{"compound": "BaAlNbO5", "space_group": "C2/c", "method": "DFT (r2SCAN)", "conventional cell volume (32 atoms) [Å³]": 451.5, "volume per atom [Å³]": 14.11}
{"compound": "tetragonal Cu2MgGeTe4", "space_group": "I-4, tetragonal", "method": "PBEsol0", "unit cell volume [Å³]": 442.5, "number of atoms in the cell": 16}